compound & space group & functional & n_HSE06 & Δn (HSE06) \\
\hline
rhombohedral Lu6WO12 & R-3 & HSE06, on the structure from r2SCAN+rVV10, of the electrons alone, at long wavelengths & 2.019 & 0.046 \\